Simulation summary

With Eliashberg theory (on r²SCAN's linear response, with PBEsol's spin-orbit correction), we obtain for rhombohedral SnSb$_{3}$ (R$\bar{3}$m) a Sommerfeld coefficient γ in r2SCAN, with any correction for spin-orbit coupling of 4.19 mJ/(mol K²), a superconducting temperature by anisotropic Eliashberg theory in r2SCAN, with any correction for spin-orbit coupling of 0.3 K, an electron-phonon coupling λ of 0.42, a superconducting temperature by isotropic Eliashberg theory of 0.2 K, a London penetration depth without defects in r2SCAN, with any correction for spin-orbit coupling of 65 nm and a coherence length without defects in r2SCAN, with any correction for spin-orbit coupling of 3122 nm.

With Eliashberg theory (on r²SCAN's linear response, with PBEsol's spin-orbit correction), we obtain for Ca2HfN2 (P-3m1) a Sommerfeld coefficient γ in r2SCAN, with any correction for spin-orbit coupling of 4.91 mJ/(mol K²), a superconducting temperature by anisotropic Eliashberg theory in r2SCAN, with any correction for spin-orbit coupling of 0.0 K, an electron-phonon coupling λ of 0.23, a superconducting temperature by isotropic Eliashberg theory of 0.0 K, a product of λ and the phonons' mean square energy in r2SCAN, with any correction for spin-orbit coupling of 352 meV² and a logarithmic mean energy of the phonons that couple in r2SCAN, with any correction for spin-orbit coupling of 29.3 meV.

Calculations on Ti4NbN4 (I4/m) (spin-orbit: if heavy) with r²SCAN with the coupling to phonons yield a Sommerfeld coefficient γ in r2SCAN, with any correction for spin-orbit coupling of 13.27 mJ/(mol K²).

Calculations on cubic CuBe$_{4}$Si (F$\bar{4}$3m) (spin-orbit: if heavy) with r²SCAN with the coupling to phonons yield a Sommerfeld coefficient γ in r2SCAN, with any correction for spin-orbit coupling of 4.65 mJ/(mol K²).

With r²SCAN with the coupling to phonons, we obtain for tetragonal Ti$_{4}$NbN$_{5}$ (I4/m) (spin-orbit: if heavy) a Sommerfeld coefficient γ in r2SCAN, with any correction for spin-orbit coupling of 15.59 mJ/(mol K²).

Calculations on Hf3Te2 (I4/mmm) with Eliashberg theory (on r²SCAN's linear response, with PBEsol's spin-orbit correction) yield a Sommerfeld coefficient γ in r2SCAN, with any correction for spin-orbit coupling of 5.85 mJ/(mol K²), a superconducting temperature by anisotropic Eliashberg theory in r2SCAN, with any correction for spin-orbit coupling of 0.3 K, an electron-phonon coupling λ of 0.37, a superconducting temperature by isotropic Eliashberg theory of 0.0 K, a product of λ and the phonons' mean square energy in r2SCAN, with any correction for spin-orbit coupling of 43 meV² and a logarithmic mean energy of the phonons that couple in r2SCAN, with any correction for spin-orbit coupling of 8.7 meV.

With r²SCAN with the coupling to phonons, we obtain for Ag4Ga (I4/m) a Sommerfeld coefficient γ in r2SCAN, with any correction for spin-orbit coupling of 4.53 mJ/(mol K²).

Calculations on cubic IrSi$_{2}$ (Fm$\bar{3}$m) with Eliashberg theory (on r²SCAN's linear response, with PBEsol's spin-orbit correction) yield a Sommerfeld coefficient γ in r2SCAN, with any correction for spin-orbit coupling of 3.53 mJ/(mol K²), a superconducting temperature by anisotropic Eliashberg theory in r2SCAN, with any correction for spin-orbit coupling of 3.1 K, an electron-phonon coupling λ of 0.68, a superconducting temperature by isotropic Eliashberg theory of 3.2 K, a spread of the superconducting gap over the Fermi surface in r2SCAN, with any correction for spin-orbit coupling of 23 % and a London penetration depth without defects in r2SCAN, with any correction for spin-orbit coupling of 41 nm.

Calculations on orthorhombic La$_{2}$Y (Cmcm) (spin-orbit: if heavy) with r²SCAN with the coupling to phonons (remark: relaxed again to a volume 8% larger than its try's) yield a Sommerfeld coefficient γ in r2SCAN, with any correction for spin-orbit coupling of 20.22 mJ/(mol K²).

With Eliashberg theory (on r²SCAN's linear response, with PBEsol's spin-orbit correction), we obtain for trigonal Pd$_{2}$Au$_{7}$ (P$\bar{3}$1m) a Sommerfeld coefficient γ in r2SCAN, with any correction for spin-orbit coupling of 7.84 mJ/(mol K²), a superconducting temperature by anisotropic Eliashberg theory in r2SCAN, with any correction for spin-orbit coupling of 0.0 K, an electron-phonon coupling λ of 0.13, a superconducting temperature by isotropic Eliashberg theory of 0.0 K, a product of λ and the phonons' mean square energy in r2SCAN, with any correction for spin-orbit coupling of 20 meV² and a logarithmic mean energy of the phonons that couple in r2SCAN, with any correction for spin-orbit coupling of 10.2 meV.

Calculations on Ru5Si3 (Pbam) (spin-orbit: if heavy) with r²SCAN with the coupling to phonons yield a Sommerfeld coefficient γ in r2SCAN, with any correction for spin-orbit coupling of 22.82 mJ/(mol K²).

Calculations on V4SiC2 (Cmcm) with r²SCAN with the coupling to phonons yield a Sommerfeld coefficient γ in r2SCAN, with any correction for spin-orbit coupling of 12.02 mJ/(mol K²).